[PET-OMat-S (machine-learned potential)] Fe3Pt2Ni3 (Pmmm): unit-cell volume (Z = 1) = 100.0 Å³